Calculated properties

crystal, method, result
"Fm-3m Pd (111) on I41md NbAs (001), lattice match 2", r2SCAN+rVV10, minimum atom–atom distance between film and substrate 2.53 Å
Fm-3m VN(100) on Fm-3m BaS(100), r2SCAN+rVV10, minimum atom–atom distance between film and substrate 2.89 Å; interface dipole 0.826 eV
Pnma CoB(110) on I4/mmm Ba2SnO4(001), r2SCAN+rVV10, minimum atom–atom distance between film and substrate 1.36 Å; interface dipole 3.56 eV
"C2/c Lu2SiO5 (20-1) on Imm2 SrSi6N8 (110), lattice match 2", r2SCAN+rVV10, minimum atom–atom distance between film and substrate 1.68 Å
Im-3m Ta (110) on I41/amd TiO2 (101), r2SCAN+rVV10, minimum atom–atom distance between film and substrate 1.96 Å; interface dipole -0.02 eV
P63/mmc Ti2AlN (0001) on Pnma Sb2S3 (101), r2SCAN+rVV10, minimum atom–atom distance between film and substrate 2.29 Å; interface dipole -0.63 eV
P-3m1 Sb2Te(0001) on R3m GeTe(11-20), r2SCAN+rVV10, minimum atom–atom distance between film and substrate 3.21 Å; interface dipole -0.17 eV
P63/mmc Ti3Al (0001) on P212121 ZnO2H2 (010), r2SCAN+rVV10, minimum atom–atom distance between film and substrate 1.88 Å; interface dipole 0.49 eV
P-43m Cu3VS4 (100) on I4/mmm CaO2 (001), r2SCAN+rVV10, minimum atom–atom distance between film and substrate 2.00 Å
Fm-3m TiC (100) on Fm-3m NiO (100), r2SCAN+rVV10, minimum atom–atom distance between film and substrate 2.10 Å; interface dipole 0.768 eV
Fm-3m HfB12 (100) on P21/c TaON (100), r2SCAN+rVV10, minimum atom–atom distance between film and substrate 1.47 Å; interface dipole -0.732 eV
P63/mmc Ti2AlC (0001) on Fm-3m Rb2Se (111), r2SCAN+rVV10, minimum atom–atom distance between film and substrate 2.64 Å; interface dipole 3.56 eV
R-3m PdCoO2 (01-12) on R-3m CdCN2 (11-20), r2SCAN+rVV10, minimum atom–atom distance between film and substrate 2.12 Å; interface dipole 0.797 eV
Pmmn Cu3Al (001) on P4/mmm K2PdCl4 (111), r2SCAN+rVV10, minimum atom–atom distance between film and substrate 2.25 Å; interface dipole -0.11 eV
P63/mmc PtSn (10-10) on Fm-3m CaF2 (111), r2SCAN+rVV10, minimum atom–atom distance between film and substrate 2.46 Å; interface dipole 0.78 eV
Fm-3m ZrN (100) on Fm-3m Rb2SnCl6 (100), r2SCAN+rVV10, minimum atom–atom distance between film and substrate 2.56 Å; interface dipole -1.55 eV